Calculated properties

formula, symmetry, method, result
V3CrRh, No. 12, r2SCAN, formation energy relative to the convex hull 133 meV atom⁻¹; cohesive energy Ec 4.75 eV atom⁻¹; DOS at EF 0.84 per eV per atom; unrenormalised electronic heat capacity coefficient 9.90 mJ/(mol K²); density 7.79 g/cc
Ca4NiZn, C2/c, r2SCAN, formation energy relative to the convex hull 67 meV atom⁻¹; cohesive energy Ec 2.47 eV atom⁻¹; DOS at EF 0.60 per eV per atom; unrenormalised electronic heat capacity coefficient 8.52 mJ/(mol K²); density 2.69 g/cc
La2SnO2, I4/mmm, r2SCAN, formation energy relative to the convex hull 0.0 meV atom⁻¹; cohesive energy Ec 6.10 eV atom⁻¹; DOS at EF 0.31 per eV per atom; unrenormalised electronic heat capacity coefficient 3.60 mJ/(mol K²); density 5.95 g/cc; formation enthalpy with spin-orbit coupling -2.749 eV atom⁻¹
Ta4AlB, No. 124, r2SCAN, formation energy relative to the convex hull 12 meV atom⁻¹; cohesive energy Ec 7.38 eV atom⁻¹; DOS at EF 0.45 per eV per atom; unrenormalised electronic heat capacity coefficient 6.36 mJ/(mol K²); density 13.76 g/cc; formation enthalpy with spin-orbit coupling -0.456 eV atom⁻¹